Simulation summary

Task: estimate the r²SCAN+rVV10 result for Cs3TbBi2Te6 (C2/m, No. 12).
Answer: electron effective mass 0.46 m_0

Task: estimate the r²SCAN+rVV10 result for KYPuCl6 (P-31c, No. 163).
Answer: electron effective mass 3.30 m_0